Calculated properties

At the PET-OMAD-S (machine-learned potential) level, thallium chloride (TlCl) [Fm-3m, #225] shows a cell volume V (Z = 4) of 253.8 Å³.
At the DFT-r2SCAN level, TaIrSn [P42/mmc] shows a conventional cell volume (Z = 4) of 239.9 Å³ and a volume per atom of 19.99 Å³.
At the PET-OMAD-S (machine-learned potential) level, the Li-Ga compound LiGa₃ [Pm-3m, #221] shows a unit-cell volume (Z = 1) of 63.45 Å³.
According to DFT-PBEsol, Mg₃TeO₆ [R-3, #148] has a cell volume (hexagonal axes, 60 atoms) of 665.0 Å³.